threefold vacancy beside Nb and Si in HfO2 at Δμ(O) = −3 eV; VASP (PBEsol, Makov-Payne); relaxation energy for the first trapped electron: 0.860 eV; optical trap depth of the first electron: 2.53 eV; effective electron correlation energy U: 0.462 eV; binding energy: 0.389 eV